Within HSE06+D3, SrTe2 [P63/mmc] is found to have a unit-cell volume (6 atoms) of 246.6 Å³.
Ga2Se3 [R-3] was studied in DFT-PBEsol, where its unit-cell volume (hexagonal axes, Z = 6) equals 653.0 Å³.
Ba2Sn2Bi [Cmmm] was studied in r²SCAN+rVV10, where its unit-cell volume (Z = 2) equals 361.8 Å³.
Within PBE0-1/3, BaSrO4 [Amm2] is found to have a unit cell volume of 230.2 Å³ and a number of atoms in the cell of 12.
Within DFT (r2SCAN), BaCaCuZn4Ge3 [P-4m2] is found to have a cell volume of 394.7 Å³ and a number of formula units Z of 2.
fcc Sb [Fm-3m] was studied in PBE+D3, where its cell volume V equals 106.7 Å³, its number of atoms in the cell equals 4 and its volume per atom equals 26.68 Å³.
Within DFT (r2SCAN), NaAg(NO2)2 [C2/m] is found to have a unit cell volume (Z = 2) of 222.6 Å³.
GeNbSbO6 [P3] was studied in r²SCAN+rVV10, where its conventional cell volume (9 atoms) equals 116.6 Å³.